SbCl$_3$ [P6$_3$/mmc] by r²SCAN+D4 => net magnetic moment 0.0 μB/atom
Rb$_2$LiScF$_6$ [P4/mmm] by r2SCAN meta-GGA => net magnetic moment 0.0 μB/atom